First-principles data

crystal & space group & experimental value & theory & result \\
\hline
RbCuTe & Cmcm, No. 63 & - & r2SCAN+rVV10 & D_calc 4.17 g cm⁻³; atomisation energy per atom 3.12 eV per atom \\
CsFe2N2 & I4/mmm, No. 139 & - & r2SCAN & D_calc 5.80 g cm⁻³; formation energy ΔE_cp relative to the most competing phases 27 meV per atom; atomisation energy per atom 4.04 eV per atom; DOS at E_F 0.58 per eV per atom \\
gadolinium scandate & Pnma, No. 62 & density = 6.638 g/cm³ (perovskite, from unit-cell volume) & PBE & D_calc 6.52 g cm⁻³; formation energy ΔE_cp relative to the most competing phases 16 meV per atom; atomisation energy per atom 6.93 eV per atom \\
Ce4Ni3Pt & Pmm2, No. 25 & - & r2SCAN & D_calc 8.91 g cm⁻³; formation energy ΔE_cp relative to the most competing phases 108 meV per atom; atomisation energy per atom 4.93 eV per atom; DOS at E_F 2.06 per eV per atom \\
yttrium orthophosphate & Cmcm, No. 63 & YPO4 (xenotime (zircon type), I41/amd): density = 4.307 g/cm³ (299 K, X-ray diffraction) & r2SCAN & D_calc 4.21 g cm⁻³; atomisation energy per atom 6.42 eV per atom \\
LaRu3Zn2 & P6/mmm, No. 191 & - & r2SCAN & D_calc 9.11 g cm⁻³; atomisation energy per atom 4.43 eV per atom; DOS at E_F 0.57 per eV per atom \\
AlSiS4 & I-4, No. 82 & - & r2SCAN & D_calc 2.27 g cm⁻³; formation energy ΔE_cp relative to the most competing phases 198 meV per atom; atomisation energy per atom 4.05 eV per atom; DOS at E_F 0.52 per eV per atom \\
TaS2Cl2 & C2/m & - & r2SCAN+rVV10 & D_calc 4.88 g cm⁻³; formation energy ΔE_cp relative to the most competing phases 25 meV per atom; atomisation energy per atom 4.66 eV per atom \\
LuV2Ga4 & I4/mmm & - & r2SCAN & D_calc 8.39 g cm⁻³ \\
YZnPO & R-3m, No. 166 & - & r2SCAN & D_calc 5.03 g cm⁻³; formation energy ΔE_cp relative to the most competing phases 25 meV per atom; atomisation energy per atom 5.01 eV per atom \\
eta-molybdenum monocarbide & - & MoC (phase not stated): density = 9.2 g/cm³ & r2SCAN & D_calc 8.67 g cm⁻³; formation energy ΔE_cp relative to the most competing phases 258 meV per atom; atomisation energy per atom 6.52 eV per atom; DOS at E_F 0.36 per eV per atom \\
CuAuBr4 & P31m & - & r2SCAN+D4 & D_calc 5.12 g cm⁻³; formation energy ΔE_cp relative to the most competing phases 82 meV per atom \\
LuNi3Ge2 & P6/mmm, No. 191 & - & PBE & D_calc 9.29 g cm⁻³; atomisation energy per atom 4.82 eV per atom; DOS at E_F 0.68 per eV per atom \\
FeIr4Al3 & Im-3m, No. 229 & - & r2SCAN & D_calc 13.97 g cm⁻³; formation energy ΔE_cp relative to the most competing phases -7 meV per atom; atomisation energy per atom 6.33 eV per atom; DOS at E_F 0.35 per eV per atom \\
Na2WTcO6 & P21/c, No. 14 & - & r2SCAN+U & D_calc 6.28 g cm⁻³; formation energy ΔE_cp relative to the most competing phases 13 meV per atom \\
Pb2VF6 & Fm-3m & - & r2SCAN & D_calc 7.65 g cm⁻³; atomisation energy per atom 4.30 eV per atom; DOS at E_F 0.494 per eV per atom \\
KAgTe & P-6m2 & - & r2SCAN+rVV10 & D_calc 4.83 g cm⁻³; atomisation energy per atom 2.92 eV per atom \\
germylrubidium & R3m, No. 160 & - & r2SCAN+rVV10 & D_calc 3.07 g cm⁻³; formation energy ΔE_cp relative to the most competing phases 35 meV per atom; atomisation energy per atom 2.55 eV per atom \\
K4Cr3Br7F6 & P-6, No. 174 & - & r2SCAN+U & D_calc 3.47 g cm⁻³; formation energy ΔE_cp relative to the most competing phases 43 meV per atom \\
Li2NiW2O8 & P-1, No. 2 & - & r2SCAN & D_calc 7.09 g cm⁻³; formation energy ΔE_cp relative to the most competing phases -7 meV per atom; atomisation energy per atom 5.80 eV per atom \\
RaSrTh2O6 & Pmc21 & - & r2SCAN & D_calc 8.08 g cm⁻³; formation energy ΔE_cp relative to the most competing phases 53 meV per atom; atomisation energy per atom 6.80 eV per atom \\
Y2InSi2 & P4/mbm, No. 127 & - & r2SCAN & D_calc 5.32 g cm⁻³; formation energy ΔE_cp relative to the most competing phases 7 meV per atom; atomisation energy per atom 4.74 eV per atom; DOS at E_F 0.31 per eV per atom \\
LiGd2S3 & C2/c, No. 15 & - & r2SCAN & D_calc 5.45 g cm⁻³; formation energy ΔE_cp relative to the most competing phases 15 meV per atom; atomisation energy per atom 5.22 eV per atom; DOS at E_F 0.29 per eV per atom \\
Mn2Fe4Ir3Pt3 & P4/mmm & - & PBE & D_calc 14.98 g cm⁻³; formation energy ΔE_cp relative to the most competing phases 9 meV per atom; atomisation energy per atom 5.75 eV per atom; DOS at E_F 0.63 per eV per atom \\